Simulation summary

DFT (r2SCAN) predicts that monoclinic Pd2Ni2Ti2HfAs4 (Pm) has a conventional cell volume (11 atoms) of 176.9 Å³. SevenNet-0 (machine-learned potential) gives rhombohedral Ti3Ge2SiN8 (R3m) a conventional cell volume (hexagonal axes) of 432.5 Å³ and a number of atoms in the cell of 42. DFT (r2SCAN) predicts that orthorhombic titanium iron silicide (Ti2Fe3Si4) (Cmce) has a conventional cell volume of 452.2 Å³, a number of atoms in the cell of 36 and a volume per atom of 12.56 Å³. r²SCAN+rVV10 gives trigonal K3Nb3O12B2 (P31m) a conventional cell volume of 262.6 Å³ and a number of atoms in the cell of 20. r²SCAN+rVV10 gives Bi6Zr9Te16 (P-1) a conventional cell volume of 1001 Å³, a number of formula units Z of 1 and a volume per atom of 32.28 Å³. r²SCAN+rVV10 gives orthorhombic YNiIn2 intermetallic (Cmcm) a conventional cell volume (Z = 4) of 325.1 Å³ and a volume per atom of 20.32 Å³. DFT (r2SCAN) predicts that cubic NbTiMo2 intermetallic (F-43m) has a conventional cell volume (Z = 4) of 259.0 Å³. DFT-PBEsol gives cubic cobalt zinc germanide (Co2ZnGe) (Fm-3m) a conventional cell volume (16 atoms) of 181.3 Å³ and a volume per atom of 11.33 Å³.